When zinc blende beryllium polonide [F-43m, #216] is calculated with DFT-r2SCAN, the calculated band gap is 1.97 eV.
When the H interstitial (H(i)) in ZnGaAlO4 [Imma, #74] (under the most favorable growth conditions for the defect) is calculated with r2SCAN with HSE06 band edges, the formation energy (charge +1, Fermi level at VBM) is -1.27 eV, the formation energy (charge 0, Fermi level at VBM) is 3.50 eV and the formation energy (charge -1, Fermi level at VBM) is 7.32 eV.
We ran r2SCAN+rVV10 on zinc tin phosphide (110) [I-42d] with a Ti2AlC (0001) [P63/mmc] overlayer (remark: this method failed a lab check: work of separation) and found that its work per unit area to separate the interface into two free surfaces is 3.35 J m⁻².
When Fe3Rh4Cu [R-3m, #166] is calculated with DFT-r2SCAN, the K0 is 216 GPa.